Calculated properties

* Mg3HgSe4 [Pmn21], holes: HSE06 + spin-orbit coupling peak relaxation-time-normalized power factor at room temperature 7.6 ×10¹⁰ W/(m K² s), peak relaxation-time-normalized power factor at 600 K 18 ×10¹⁰ W/(m K² s), peak relaxation-time-normalized power factor at 900 K 28 ×10¹⁰ W/(m K² s)
* rhombohedral MgSn(BO3)2 [R-3], electron carriers: HSE06 + spin-orbit coupling peak relaxation-time-normalized power factor at room temperature 3.8 ×10¹⁰ W/(m K² s), peak relaxation-time-normalized power factor at 600 K 11 ×10¹⁰ W/(m K² s), peak relaxation-time-normalized power factor at 900 K 19 ×10¹⁰ W/(m K² s)
* defect chalcopyrite CdAl2Se4 [I-4], electrons: HSE06 + spin-orbit coupling (S²σ/τ)_max at T = 900 K subject to abs(S) ≥ 100 μV/K 9.6 ×10¹⁰ W/(m K² s)
* YAgSi [P-62m], electrons: HSE06 + spin-orbit coupling peak relaxation-time-normalized power factor at room temperature 3.7 ×10¹⁰ W/(m K² s), peak relaxation-time-normalized power factor at 600 K 8.3 ×10¹⁰ W/(m K² s), peak relaxation-time-normalized power factor at 900 K 11 ×10¹⁰ W/(m K² s)
* tetragonal ordered Cd0.5Zn0.5S [P-4m2], valence-band holes: HSE06 + spin-orbit coupling (S²σ/τ)_max at room temperature subject to abs(S) ≥ 100 μV/K 10 ×10¹⁰ W/(m K² s)
* orthorhombic SrY2S4 [Pnma], valence-band holes: HSE06 + spin-orbit coupling peak relaxation-time-normalized power factor at room temperature 4.9 ×10¹⁰ W/(m K² s), peak relaxation-time-normalized power factor at 600 K 13 ×10¹⁰ W/(m K² s), peak relaxation-time-normalized power factor at 900 K 21 ×10¹⁰ W/(m K² s)
* CuCd2GaS4 [Cm], holes: HSE06 + spin-orbit coupling peak relaxation-time-normalized power factor at room temperature 10 ×10¹⁰ W/(m K² s), peak relaxation-time-normalized power factor at 600 K 23 ×10¹⁰ W/(m K² s), peak relaxation-time-normalized power factor at 900 K 36 ×10¹⁰ W/(m K² s)
* LiBeN [P21/c], electrons: r2SCAN + spin-orbit coupling (S²σ/τ)_max at T = 900 K subject to abs(S) ≥ 100 μV/K 18 ×10¹⁰ W/(m K² s)
* CaAl2Si2-type BaMg2As2 [P-3m1], valence-band holes: r2SCAN + spin-orbit coupling peak relaxation-time-normalized power factor at room temperature 8.3 ×10¹⁰ W/(m K² s), peak relaxation-time-normalized power factor at 600 K 32 ×10¹⁰ W/(m K² s), peak relaxation-time-normalized power factor at 900 K 62 ×10¹⁰ W/(m K² s)
* monoclinic BaTaF7 [P21/m], valence-band holes: HSE06 + spin-orbit coupling (remark: The holes are so heavy that they may hop rather than move in bands, which the calculation assumes) peak relaxation-time-normalized power factor at room temperature 11 ×10¹⁰ W/(m K² s), peak relaxation-time-normalized power factor at 600 K 12 ×10¹⁰ W/(m K² s), peak relaxation-time-normalized power factor at 900 K 10 ×10¹⁰ W/(m K² s)
* monoclinic GaAl2(PO4)3 [C2], electron carriers: HSE06 + spin-orbit coupling peak relaxation-time-normalized power factor at room temperature 3.1 ×10¹⁰ W/(m K² s), peak relaxation-time-normalized power factor at 600 K 8.1 ×10¹⁰ W/(m K² s), peak relaxation-time-normalized power factor at 900 K 13 ×10¹⁰ W/(m K² s)
* tetragonal Li2CaSiO4 [I-42m], electron carriers: HSE06 + spin-orbit coupling peak relaxation-time-normalized power factor at room temperature 3.0 ×10¹⁰ W/(m K² s), peak relaxation-time-normalized power factor at 600 K 8.0 ×10¹⁰ W/(m K² s), peak relaxation-time-normalized power factor at 900 K 15 ×10¹⁰ W/(m K² s)